Calculated properties

Crystal & Symmetry & Case & Theory & V(host + one Mo atom) − V(host) [Å3] & ΔM$_{tot}$ of the cell on adding one Mo atom [Bohr magnetons] \\
\hline
β-gadolinium molybdate & P$\bar{4}$2$_{1}$m & interstitial molybdenum (Mo$_\text{i}$) & DFT (r2SCAN) & -5.5 & 4 \\